| Formula | Symmetry | Functional | Worst-axis ρ0λ [×10⁻¹⁶ Ω m²] |
|---|---|---|---|
| Ti₂CoIr₂CuGa₂ | #115 | r2SCAN | 14.6 |